Computed values

Formula & Space group & Theory & Remark & Result \\
\hline
tetragonal Ba6SnSiO2 & P4/mmm & SevenNet-l3i5 (machine-learned potential) & - & cell volume 328.2 Å³; number of formula units Z 1 \\
tetragonal Pt4Cu3Al & I4/mmm & DFT-PBEsol & - & unit-cell volume (16 atoms) 214.7 Å³ \\
Ca2EuCu2O4Cl2 & I4/mmm & DFT-r2SCAN & - & cell volume V 324.5 Å³; number of atoms in the cell 22 \\
rhombohedral CoCu & R-3m & MACE-MPA-0 (machine-learned potential) & - & conventional cell volume (hexagonal axes, Z = 3) 68.69 Å³ \\
orthorhombic Zn4Se3Te & Pmm2 & BEEF-vdW & doubtful: it relaxed to a cell whose proportions differ from the given one's by over 8% & unit cell volume 217.3 Å³; number of formula units Z 1 \\
tetragonal ordered Ba1.5Sr0.5Ti2O5 & I4/mmm & DFT-PBEsol & - & volume of the unit cell 496.4 Å³; number of atoms in the cell 36 \\
monoclinic Zr2PbSi3 & C2/m & PET-OMat-S (machine-learned potential) & - & unit cell volume 455.6 Å³; number of formula units Z 4 \\
tetragonal Ag3BiGa2Se6 & I-4 & PET-MAD-S 1.6 (machine-learned potential) & - & unit cell volume 1306 Å³; number of atoms in the cell 48 \\
trigonal Sn4Ge2SeTe5 & P3m1 & DFT-r2SCAN & - & unit cell volume 365.4 Å³; number of atoms in the cell 12 \\
monoclinic In2AlBN4 & Cm & DFT-PBEsol & - & unit cell volume 182.9 Å³; number of atoms in the cell 16 \\
monoclinic Sb2Te2Se & Cm & r2SCAN+D3(BJ) & - & volume of the conventional unit cell (Z = 4) 620.0 Å³ \\
tetragonal strontium molybdate & - & r2SCAN+rVV10 & - & volume of the conventional unit cell 344.9 Å³; number of formula units Z 4 \\
rhombohedral ordered Ta0.8Nb0.2C & R-3m & AM05 & - & cell volume (hexagonal axes, 30 atoms) 328.2 Å³ \\
orthorhombic LuMgF5 & P2_12_12_1 & DFT-r2SCAN & - & volume of the conventional unit cell (28 atoms) 312.2 Å³; volume per atom 11.15 Å³ \\
SrPbFe4O8 & P31m & DFT-r2SCAN & - & unit cell volume 205.9 Å³; number of formula units Z 1; volume per atom 14.71 Å³ \\
tetragonal Lu4CS3 & I4/mmm & optB86b-vdW & - & volume of the unit cell 292.0 Å³; number of atoms in the cell 16 \\